DFT results

Within r²SCAN+rVV10, Pd(111) on Ta3N5(110) (pseudobrookite structure) (remark: this method failed its lab check) is found to have a work of separation of 1.86 J/m², a work of adhesion (at most twice the metal's surface energy) of 1.86 J/m² and a contact angle of 91 degrees.
MnPd(001) grown on ZnSe(100) was studied in r²SCAN+rVV10 (remark: this method failed a lab check: work of separation), where its work of separation equals 1.63 J/m².
Within r²SCAN+rVV10, Al(100) grown on CaS(100) (remark: this method failed a lab check: work of separation) is found to have a work of separation of 0.580 J/m².
Pt(100) grown on ZrRh3(100), coincidence cell 2 was studied in r²SCAN+rVV10, where its work of separation equals 6.27 J/m², its shortest distance across equals 2.78 Å and its contact potential equals 1.28 eV.
Within r²SCAN+rVV10, Al-terminated 211 MAX-type Ti2AlC(0001) covered by Pb(111) is found to have a work of separation of 1.19 J/m², a work of adhesion (at most twice the metal's surface energy) of 0.93 J/m², a contact angle of 0 degrees and a spacing of 2.67 Å.
Within r²SCAN+rVV10, R-3m Bi2Te3(0001) on P-3m1 BaMg2As2(0001) is found to have a work of separation of 0.483 J/m², a shortest distance across of 2.94 Å and an interface dipole of 0.450 eV.
Within r²SCAN+rVV10, NaBr(100) grown on Rb2HgO2(001) is found to have a work of separation of 0.245 J/m², a shortest distance across of 3.41 Å and an interface dipole of 1.19 eV.
C2/m CuAl(10-1) on P-3m1 BaMg2Sb2(0001) was studied in r²SCAN+rVV10 (remark: this method failed a lab check: work of separation), where its work of separation equals 1.53 J/m².